r²SCAN gives Sc4NiPd3 intermetallic (P4/mmm, tetragonal) an E_f of -0.79 eV per atom.
r2SCAN + spin-orbit coupling predicts that HgAsP (P3m1) (remark: The undoped crystal's own electrons and holes change the coefficient by 10 μV/K or more up to 10¹⁹ per cm³ at 600 K and up to 10¹⁹ at 900 K, and the second set's often at heavier doping and lower temperature too. Those values, of which some even have their sign reversed, hang on the gap, and on giving electrons and holes the same relaxation time. r2SCAN usually makes a gap too narrow. HSE06 gives these bands a gap of 0.61 eV) has a S_undoped(300 K) with DOS scattering of -674 uV/K, a S_undoped(600 K) with DOS scattering of -329 uV/K and a S_undoped(900 K) with DOS scattering of -207 uV/K.
r²SCAN gives a dilute Si solute in FePd2 intermetallic (I4/mmm, tetragonal) (remark: it replaces Fe; with a chemical potential of -0.19 eV for the replaced atom) an E_sol relative to the pure solute element of -1.46 eV.
r²SCAN predicts that V6W3Ru intermetallic (P21/m, monoclinic) has a number of electrons in occupied 3d states per V atom of 3.9, a centroid of the occupied V 3d PDOS (EF = 0) of -1.68 eV, a number of electrons in occupied 5d states per W atom of 5.1, a centroid of the occupied W 5d PDOS (EF = 0) of -2.30 eV, a number of electrons in occupied 4d states per Ru atom of 7.3 and a centroid of the occupied Ru 4d PDOS (EF = 0) of -3.11 eV.
r²SCAN gives CuHfTiS4 (Imma) a magnitude of ms(Ti) with SOC of 0.56 Bohr magnetons and a total spin mag. moment incl. SO coupling of 0.06 μB per formula unit.
r²SCAN predicts that palladium germanide (Pd19Ge12) (C2, monoclinic) has an average Bader volume per Pd atom of 16.6 Å³ and an average Bader volume per Ge atom of 14.6 Å³.
r²SCAN predicts that YBO3 (R-3c, rhombohedral) has a 298 K rms displacement ⟨u_c²⟩^(1/2) of yttrium atoms of 0.072 Å, an rms displacement of Y perpendicular to c at 298 K of 0.078 Å, a 298 K rms displacement ⟨u_c²⟩^(1/2) of boron atoms of 0.085 Å, an rms displacement of B perpendicular to c at 298 K of 0.073 Å, a 298 K rms displacement ⟨u_c²⟩^(1/2) of oxygen atoms of 0.106 Å and an rms displacement of O perpendicular to c at 298 K of 0.088 Å.
HSE06 gives a complex of a C-on-O substitution and a Ta-on-Zr substitution (C_{O}–Ta_{Zr}) in m-ZrO2 (remark: the host may rearrange around C_O–Ta_Zr(+7); C_O–Ta_Zr(+7) may not be converged; C_O(+6) may not be converged) a binding energy Eb (> 0 is attractive) for C_{O}^•••••• + Ta_{Zr}^• ⇌ (C_{O}-Ta_{Zr})^••••••• of -1.03 eV.
r2SCAN+rVV10 predicts that cesium rubidium thallium bromide (Cs2RbTl2Br7) (I4/mmm, tetragonal) has a CIELAB lightness of 41, an a* of -6, a b* value of 7 and a CIELAB chroma C* of 9.
r²SCAN gives RhPSe (P213, cubic) a hole polaron coupling constant (Froehlich alpha) of 0.101, a hole polaron binding energy of 4.3 meV, a polaronic hole mass of 0.39 m0 and a mean polar LO phonon energy of 43 meV.
r2SCAN + spin-orbit coupling gives InLiAs2O7 (C2, monoclinic) a valence-band spin splitting of 0.00 meV and a magnitude of the conduction-band spin splitting of 0.00 meV.
r²SCAN gives Nb3SiC (Cmcm, orthorhombic) an average self-force constant of Nb of 244 N/m, an average self-force constant of Si of 205 N/m and an average self-force constant of C of 237 N/m.
r²SCAN predicts that La2Cu4InSn3 intermetallic (P-4m2, tetragonal) has a Bader partial charge averaged over La sites of 1.51 e, a Bader partial charge averaged over Cu sites of -0.45 e, a Bader partial charge averaged over In sites of -0.06 e and a Bader partial charge averaged over Sn sites of -0.39 e.
r2SCAN+rVV10 gives Pd(110) (Fm-3m)/Mo2C(101) (Pbcn) an ideal work of separation of 4.53 J m⁻², a minimum distance across the interface d_min of 2.16 Å and a contact potential difference Φ(Pd) − Φ(Mo2C) of 0.84 eV.
r2SCAN+U gives magnesium cobalt vanadium oxide (Mg30CoVO32) (P4/mmm, tetragonal) an electron DOS mass mde of 7.5 m0, an effective density of states for electrons at T = 300 K of 5.1e+20 cm^-3, a spacing of the two lowest conduction bands in the spin channel of the CBM of 1.05 eV, an energy separation to the opposite-spin conduction band minimum of 1.31 eV, an effective mass of holes of 28 m0 and a DOS effective mass m*_DOS (holes) of 12 m0.
PBEsol predicts that Mo3Au2 intermetallic (I4/mmm, tetragonal) has a wavenumber of the lowest-lying optical phonon at the Brillouin zone centre (negative if imaginary) of 110.9 cm-1.
r2SCAN+rVV10 predicts that CuZn(110) on top of La-ended La2SiO5(010) (X1 oxyorthosilicate structure) (remark: this method failed a lab check: a work of adhesion's change between two substrates) has an ideal work of separation of 0.95 J m⁻², an adhesion work (no more than twice the surface energy of the metal) of 0.95 J m⁻² and an equilibrium wetting angle θeq of 114 °.
r2SCAN+rVV10 gives cobalt vanadium selenide (CoVSe4) (Cm, monoclinic) a V quadrupolar coupling constant CQ (absolute value) of 5.74 MHz and a V NQR frequency ν_NQR (highest line) of 1.16 MHz.
r²SCAN predicts that strontium tin oxide (SrSnO3) (Imma, orthorhombic) has a percentage change in lattice constant a for a volume change of 1% of 0.36, a percentage b-axis strain at 1% volumetric strain of 0.37 and a per cent change in c-axis length for a unit-cell volume change of 1 per cent of 0.27.
r²SCAN gives Ti2V3Mn intermetallic (R-3m, rhombohedral) a number of electrons in occupied 3d states per Ti atom of 2.9, a centroid of the occupied Ti 3d PDOS (EF = 0) of -1.03 eV, a number of electrons in occupied 3d states per V atom of 4.0, a centroid of the occupied V 3d PDOS (EF = 0) of -1.34 eV, a number of electrons in occupied 3d states per Mn atom of 6.0 and a centroid of the occupied Mn 3d PDOS (EF = 0) of -1.56 eV.
r2SCAN+U predicts that rubidium scandium plutonium chloride (RbScPuCl6) (P-31c, trigonal) has a calculated band gap Eg of 0.31 eV.
r2SCAN + spin-orbit coupling predicts that holes in barium lanthanum magnesium oxide (BaLa2MgO5) (Immm, orthorhombic) has an absolute Seebeck coefficient S(T = 300 K) at doping level N = 1e+18 cm⁻³ of 717 uV/K, an absolute Seebeck coefficient S(T = 300 K) at doping level N = 1e+19 cm⁻³ of 519 uV/K, an absolute Seebeck coefficient S(T = 300 K) at doping level N = 1e+20 cm⁻³ of 323 uV/K and an absolute Seebeck coefficient S(T = 300 K) at doping level N = 1e+21 cm⁻³ of 145 uV/K.
r²SCAN predicts that TaW2N5 (P31m) has an E_f of -0.70 eV per atom.
r2SCAN with HSE06 band edges predicts that a P-on-Si substitution (P_{Si}) in HgCu2SiTe2S2 (C2, monoclinic) (growth conditions most conducive to defect formation) (remark: further charges may be stable) has a defect formation energy ΔHD,q (q = +1, EF = EV) of 1.05 eV, a defect formation energy ΔHD,q (q = 0, EF = EV) of 2.02 eV and a defect formation energy ΔHD,q (q = -1, EF = EV) of 2.95 eV.
r2SCAN+rVV10 predicts that rubidium niobium selenide (RbNbSe3) (Cmc21, orthorhombic) has a first-neighbor distance r(Nb–Se) of 2.42 Å and a first-neighbor distance r(Rb–Se) of 3.62 Å.
r²SCAN predicts that a (001)-oriented surface of Ti3MnFe2 intermetallic (P4/mmm, tetragonal) (Mn termination above Ti and, on the other side, Ti termination above Fe, Ti and Fe) has an average surface energy of 1.87 J m⁻² and an isotropic part of the mean tensile surface stress of -0.3 N/m.
r²SCAN gives strontium magnesium technetium nitride (SrMg2TcN4) (Pmn21, orthorhombic) a VB1–VB2 splitting in the spin channel of the VBM of 0.00 eV.
PBEsol gives paratellurite (TeO2) an average electron effective mass of 0.84 m0.
r2SCAN+rVV10 predicts that NbB(001) (Cmcm)/Sn(101) (I41/amd) has an ideal work of separation of 2.57 J m⁻², a minimum distance across the interface d_min of 2.27 Å and a contact potential difference Φ(NbB) − Φ(Sn) of -0.652 eV.
r2SCAN+rVV10 gives InOAt (Pmmn, orthorhombic) a hole effective mass along the b axis of 0.27 m0, a hole eff. mass (a direction) of 1.9 m0 and a hole eff. mass (c direction) of 47 m0.
r²SCAN predicts that LiTlBa2Mg4W2O24P4 (C2, monoclinic) has a modulus of rigidity (G) of 41 GPa and an elastic modulus of 103 GPa.
r²SCAN gives La5Cu4GaAl15 intermetallic (P1, triclinic) a modulus of rigidity (G) of 55 GPa and an elastic modulus of 135 GPa.